DFT results

crystal, functional, remark, Young's modulus [GPa], mean bond length [Å], formation energy [eV/atom], pressure [GPa]
"non-crystalline Si-C-H (30 at.% C and 11 at.% H, balance Si, 2.149 g/cm3)", r2SCAN+rVV10, a learned potential made the glass, 113.677, 2.071, 0.226, -4.960